Q: What does SevenNet-l3i5+D3(BJ) (machine-learned potential) give for In4HgAs4Se (R3m)?
A: The lowest zone-centre optic mode frequency (negative when imaginary) is 22.04 cm⁻¹.

Task: estimate the r²SCAN result for ThY3N4 (Cmmm).
Answer: D_calc 7.48 g/cm³, energy relative to the most stable decomposition products 13 meV/atom, atomisation energy per atom 6.58 eV atom⁻¹ and D(E_F) 0.17 per eV per atom

Q: What does r²SCAN+rVV10 give for Ta2FeS6 (Cm)?
A: The C44 is 9.8 GPa, the C55 is 12.6 GPa, the C66 is 60.9 GPa, the C15 is -2.2 GPa, the C25 is 2.5 GPa and the C35 is -0.1 GPa.

Task: estimate the r²SCAN+U result for NiTi3V2(PO4)6 (R3) (at 600 K).
Answer: frequency at 50% cumulative lattice thermal conductivity 57 cm⁻¹ and frequency at 90% cumulative lattice thermal conductivity 180 cm⁻¹

Q: What does r²SCAN give for Ni2CoSr (R-3m)?
A: The plasma frequency ω_p is 3.89 eV, the v_F,rms is 3.12 ×10⁵ m/s, the ρ·λ is 12.2 ×10⁻¹⁶ Ω m², the min. plasma freq. is 2.48 eV, the maximum Drude plasma frequency is 4.43 eV and the ρ_0λ along the best axis is 9.19 ×10⁻¹⁶ Ω m².

Q: What does r²SCAN give for PdMg4Y5 (P4/mmm)?
A: The ρλ along the worst axis is 21.6 ×10⁻¹⁶ Ω m² and the degree of transport spin polarisation is -5 %.

Q: What does HSE give for CrPt4Zn (P4/mmm) (remark: not the ground state; doubtful)?
A: The formation energy per atom is -0.41 eV atom⁻¹.

Q: What does r²SCAN+rVV10 give for HfPu2Tl3S6 (C2/m)?
A: The ⟨q_Bader⟩(Tl) is 0.59 e, the ⟨q_Bader⟩(Pu) is 1.69 e, the ⟨q_Bader⟩(Hf) is 2.19 e and the ⟨q_Bader⟩(S) is -1.22 e.